Mg5Zn4Al4 in I4/m, #87 by DFT (r2SCAN) -> G-modulus 23.9 GPa, tensile modulus 63.5 GPa, Poisson ratio 0.33, crystal density 3.47 g/cc, bulk modulus (K) 61.4 GPa, universal anisotropy factor AU 0.73
Sr10Si6F in I-42m, #121 by DFT (r2SCAN) -> G-modulus 25.5 GPa, tensile modulus 61.8 GPa, Poisson ratio 0.21, crystal density 3.45 g/cc, bulk modulus (K) 35.2 GPa, universal anisotropy factor AU 0.23
NaBaBi in P-62m, #189 by r2SCAN+rVV10 -> G-modulus 19.0 GPa, tensile modulus 46.1 GPa, Poisson ratio 0.21, crystal density 5.61 g/cc, bulk modulus (K) 26.6 GPa, universal anisotropy factor AU 0.22
LiFeRh2 in Fm-3m, #225 by DFT (r2SCAN) -> G-modulus 78 GPa, tensile modulus 202 GPa